Computed values

crystal  symmetry  theory  remark  surface ionisation potential of the most stable crystal face from one-shot GW [eV]
(110)-oriented Ga2MgSiN4 surface  Pmn2_1  band alignment in G0W0 (on r²SCAN's bands)  about 0.7 eV more on a face of like energy  6.71